{"compound": "monoclinic Na2YScS4", "space_group": "#10", "method": "DFT-r2SCAN", "electric field gradient Vzz at Y [×10²¹ V/m²]": 1.83, "EFG asymmetry parameter η at the Y site": 0.57, "electric field gradient Vzz at Sc [×10²¹ V/m²]": 0.54, "EFG asymmetry parameter η at the Sc site": 0.19, "absolute value of the nuclear quadrupole coupling constant of scandium [MHz]": 2.88, "highest-frequency Sc NQR line [MHz]": 0.616}
{"compound": "orthorhombic MgHf2O5", "space_group": "#63", "method": "DFT-r2SCAN", "thermal pressure slope ∂Pth/∂T along a at room temperature [MPa/K]": 2.4, "temperature derivative of thermal pressure in the b direction at room temperature [MPa/K]": 2.5, "thermal pressure coefficient along the c axis at room temperature [MPa/K]": 2.7}